Calculated properties

Y3MgAgAu2Ga2 [No. 38]
functional: r2SCAN
number of 4d electrons per yttrium atom in filled states: 2.2
occupied Y 4d band center relative to the Fermi level: -2.37 eV
number of 4d electrons per silver atom in filled states: 9.7
occupied Ag 4d band center relative to the Fermi level: -5.58 eV
number of 5d electrons per gold atom in filled states: 9.5
occupied Au 5d band center relative to the Fermi level: -5.25 eV

Y3Pd8Si8 [No. 123]
functional: r2SCAN
mean atomic volume: 17.6 Å³ per atom